First-principles data

crystal, space group, method, result, measured
orthorhombic LuNiO3, Imma, HSE06, magnitude of the largest Ni magnetic moment within atomic spheres 1.14 μ_B, "LuNiO3 (monoclinic P21/n, P21/c): ordered moment = 1.4 μB (for Ni, larger-moment Ni site, charge-ordered)"
rhombohedral RbNa2UCl6, R3, HSE06, magnitude of the largest U magnetic moment within atomic spheres 2.73 μ_B, -
KMg2FeAlSi3O12, P1, HSE06, magnitude of the largest Fe magnetic moment within atomic spheres 3.21 μ_B; magnitude of the largest O magnetic moment within atomic spheres 0.11 μ_B, -
monoclinic BaCaFe4O7, Cc, HSE06, magnitude of the largest Fe magnetic moment within atomic spheres 3.74 μ_B; magnitude of the largest O magnetic moment within atomic spheres 0.26 μ_B, -
triclinic Rb6RhF12, P-1, HSE06, magnitude of the largest Rh magnetic moment within atomic spheres 0.61 μ_B; magnitude of the largest F magnetic moment within atomic spheres 0.48 μ_B, -
Ba3CeU2O9, P3m1, HSE06, magnitude of the largest U magnetic moment within atomic spheres 1.62 μ_B; magnitude of the largest Ce magnetic moment within atomic spheres 0.92 μ_B, -
monoclinic Sr2CoNpO6, P21/c, HSE06, magnitude of the largest Co magnetic moment within atomic spheres 2.60 μ_B; magnitude of the largest Np magnetic moment within atomic spheres 1.15 μ_B, -
C20H28Cu3N4O16, P-1, HSE06, magnitude of the largest Cu magnetic moment within atomic spheres 0.77 μ_B, -
trigonal Fr3KCd2F9, P-3m1, HSE06, magnitude of the largest F magnetic moment within atomic spheres 0.11 μ_B; magnitude of the largest Cd magnetic moment within atomic spheres 0.10 μ_B, -
tetragonal BaFeCl4, I4122, HSE06, magnitude of the largest Fe magnetic moment within atomic spheres 3.51 μ_B, -
trigonal Sr3Al2VO9, P-3m1, HSE06, magnitude of the largest O magnetic moment within atomic spheres 0.25 μ_B, -
orthorhombic Na5FeCl8, Cmmm, HSE06, magnitude of the largest Fe magnetic moment within atomic spheres 4.13 μ_B; magnitude of the largest Cl magnetic moment within atomic spheres 0.10 μ_B, -
triclinic Cr(PO4)F, P-1, HSE06, magnitude of the largest Cr magnetic moment within atomic spheres 1.73 μ_B, -
CsCaMn2Br8, P-3, HSE06, magnitude of the largest Mn magnetic moment within atomic spheres 4.29 μ_B; magnitude of the largest Br magnetic moment within atomic spheres 0.10 μ_B, -
monoclinic Tl2Mn2Cl7, C2/m, HSE06, magnitude of the largest Mn magnetic moment within atomic spheres 4.09 μ_B, -
triclinic Y4NiMn3O12, P-1, HSE06, magnitude of the largest Mn magnetic moment within atomic spheres 3.33 μ_B; magnitude of the largest Ni magnetic moment within atomic spheres 1.68 μ_B, -
AlSn4S6, Cc, HSE06, magnitude of the largest Sn magnetic moment within atomic spheres 0.15 μ_B; magnitude of the largest S magnetic moment within atomic spheres 0.14 μ_B, -
monoclinic Tl2NbBr2Cl4, C2/m, HSE06, magnitude of the largest Nb magnetic moment within atomic spheres 0.62 μ_B, -
trigonal Ra3CoTa2O9, P-3m1, HSE06, magnitude of the largest Co magnetic moment within atomic spheres 2.69 μ_B, -
tetragonal Li2CuF4, P4122, HSE06, magnitude of the largest Cu magnetic moment within atomic spheres 0.82 μ_B, -
Y3Ti3O8Se2, P21/m, HSE06, magnitude of the largest Ti magnetic moment within atomic spheres 0.62 μ_B, -
tetragonal Fe2CrO4, P41, HSE06, magnitude of the largest Fe magnetic moment within atomic spheres 3.79 μ_B; magnitude of the largest Cr magnetic moment within atomic spheres 2.40 μ_B, -
Y2Mo2O7, I41/a, HSE06, magnitude of the largest Mo magnetic moment within atomic spheres 1.12 μ_B, -
monoclinic Na4Ni3MnO8, C2/m, HSE06, magnitude of the largest Mn magnetic moment within atomic spheres 2.69 μ_B; magnitude of the largest Ni magnetic moment within atomic spheres 1.69 μ_B; magnitude of the largest O magnetic moment within atomic spheres 0.16 μ_B, -